DFT results

Task: estimate the MACE-MPA-0 (machine-learned potential) result for the Mo-Rh-Co-Ni compound Mo$_4$Rh$_8$Co$_3$Ni (space group #8) ((010) in-plane biaxial strain of +1%).
Answer: E(ε) − E(0) 4.294 meV/atom and average in-plane normal stress (+ tensile, − compressive) 4.927 GPa

Q: What does LDA give for the lithium tantalum nitride LiTaN$_2$ (space group #166) (remark: doubtful: it includes the strain energy of another functional's geometry)?
A: The heat of formation is -1.33 eV per atom.